{"formula": "NbMo5", "sg": "P-3m1", "xc": "DFT-PBEsol", "remark": "without LO-TO splitting", "ω_max(Γ) [1/cm]": 257}
{"formula": "BaSi2P2", "sg": "P42mc", "xc": "DFT (r2SCAN)", "K_0 [GPa]": 62}